Computed values

When hafnium silicon telluride [P4/nmm, tetragonal] is calculated with r2SCAN+rVV10, the unit cell volume (Z = 2) is 132.9 Å³ and the volume per atom is 22.15 Å³.
When Heusler TaRu2Al [Fm-3m, cubic] is calculated with GGA-PBEsol, the unit cell volume is 229.7 Å³, the number of atoms in the cell is 16 and the volume per atom is 14.36 Å³.